Zn<sub>0.25</sub>Mg<sub>0.75</sub>GeP<sub>2</sub> [I-42d], random alloy by DFT (r2SCAN) => formation energy -0.4 eV/atom
Mn<sub>6</sub>CoRu<sub>5</sub> [Immm] by DFT (r2SCAN) => states at the Fermi level 0.58 per eV per atom